In experiments on CaTiO3 (orthorhombic perovskite, Pnma), the formation enthalpy is -1660.6 kJ/mol (298 K). When cubic CaTiO3 [Pm-3m] is calculated with DFT (r2SCAN), the energy of formation is -3.40 eV/atom.
We ran r²SCAN+rVV10 on trigonal Rb₂NaIrCl₆ [P3̄m1, trigonal] and found that its shear modulus is 6.9 GPa, its Young's modulus is 17.7 GPa, its Poisson ratio is 0.28, its density is 3.70 g/cm³, its hydrostatic bulk modulus is 12.9 GPa and its universal anisotropy index is 4.5.
When the (100) surface of ZnBeS2 [Pna21] (ending in ZnBeS2 over ZnBeS2, from the bulk band edges) is calculated with hybrid DFT (HSE06), the surface electron affinity is 2.21 eV.
When tetragonal Ba₂Au₃ZnGa₄ [P4̄m2, tetragonal] is calculated with DFT (r2SCAN), the energy of formation is -0.57 eV/atom.
When rhombohedral ordered Mg₀.₅Zn₀.₅Te₀.₅Se₀.₅ [R3m, rhombohedral] is calculated with DFT (r2SCAN), the Frohlich coupling (hole) is 0.84 and the Frohlich coupling (electron) is 0.42.
When a film of NbIr(110) [P4/mmm] on GaSb(100) [F4̄3m] is calculated with r²SCAN+rVV10, the shortest distance across is 2.57 Å.
When orthorhombic YCr₂SiC [Cmcm, orthorhombic] is calculated with DFT (r2SCAN), the bulk modulus is 114 GPa.
When ZrSe₂(0001) [P3̄m1] contacted by Ir₂P(111) [Fm3̄m] is calculated with r²SCAN+rVV10 with HSE06 band edges (remark: this method failed a lab check: a barrier's change between two metals on one substrate), the electron barrier is 0.14 eV and the hole barrier is 0.71 eV.
When monoclinic Na₄Pd(PO₄)₂ [C2/m, monoclinic] is calculated with DFT (r2SCAN), the electron mass (at 21° from [101]) is 3.5 m_e and the electron mass (along b) is 19 m_e.
When Na3Co3MnO8 [R-3m] is calculated with r²SCAN+U, the bulk modulus is 128 GPa.
When orthorhombic AgCrTiS₄ [I2₁2₁2₁, orthorhombic] (at T = 300 K) is calculated with DFT (r2SCAN), the cubic forces at classical thermal displacements percent of harmonic is 19, the four phonon percent of heat carrying phonons scattering is 12 and the tunnelling percent of conductivity is 14.
We ran AM05 on trigonal SrCuO₆I [P312, trigonal] (remark: doubtful) and found that its elastic constant C11 is 98.51 GPa, its elastic constant C12 is 165.0 GPa, its elastic constant C13 is 53.63 GPa, its elastic constant C33 is 106.2 GPa and its elastic constant C44 is 17.62 GPa.
When monoclinic La₂Ag₇Al₃ [P2/m, monoclinic] is calculated with DFT (r2SCAN), the shear modulus is 38.5 GPa, the Young's modulus is 101 GPa, the Poisson ratio is 0.31, the density is 7.55 g/cm³, the hydrostatic bulk modulus is 88.2 GPa and the universal anisotropy index is 0.06.
When monoclinic Ag₃PbZn₂O₆ [C2/m, monoclinic] is calculated with DFT (r2SCAN), the density is 7.75 g/cm³, the energy above competing phases is 35 meV/atom, the cohesive energy is 3.43 eV/atom and the states at Fermi level is 0.50 per eV per atom.
When the (110) facet of tetragonal ordered BeGe₀.₅Si₀.₅N₂ [I4̄, tetragonal] is calculated with HSE06, as a correction to r²SCAN+rVV10, the surface ionisation energy by HSE06 is 7.32 eV and the surface electron affinity by HSE06 at the most stable face is 2.60 eV.
When orthorhombic Sr₂YMnO₅ [Cmc2₁, orthorhombic] is calculated with r²SCAN+U shifted to the HSE06 gap, the refractive index at long wavelengths is 1.95, the electronic permittivity is 3.79, the refractive index at 589 nm is 2.00, the birefringence at long wavelengths is 0.097, the birefringence at 589 nm is 0.100 and the Abbe number is 21.